[r²SCAN+U] sodium actinium plutonium oxide Na2AcPuO6 (P21/c, #14): unit cell volume = 298.0 Å³, number of formula units Z = 2
[DFT-r2SCAN] Hf-Pd-Pb compound HfPdPb (Pnma, #62): unit cell volume (Z = 4) = 253.3 Å³
[LAK] monoclinic KClO3 (P21/m): unit cell volume (Z = 2) = 163.1 Å³
[DFT-PBEsol] Pd-Pt compound Pd5Pt (P-62m, #189): unit cell volume (Z = 1) = 88.07 Å³
[r²SCAN+rVV10] Ge2SiS6 (R-3m, #166): unit cell volume (hexagonal axes, Z = 3) = 524.1 Å³
[DFT-PBEsol] silver tantalate (R-3c, #167): unit cell volume (hexagonal axes, 30 atoms) = 359.0 Å³, volume per atom = 11.97 Å³
[PET-OMAD-S+D3(BJ) (machine-learned potential)] thionyl difluoride (Pca21, #29): unit cell volume (16 atoms) = 270.8 Å³
[PBE+D3(BJ)] beryllium bismuth chloride Be2BiCl (P3m1, #156): unit cell volume (4 atoms) = 81.28 Å³